Simulation summary

* Mo2Pt in I41/amd: DFT-r2SCAN energy above hull (E_hull) 90 meV/atom, cohesive energy per atom 5.79 eV/atom, N(EF) 0.89 per eV per atom, bare electronic specific heat coefficient γ 6.27 mJ/(mol K²), theoretical density 13.99 g/cm^3, E_form (SOC) -0.142 eV/atom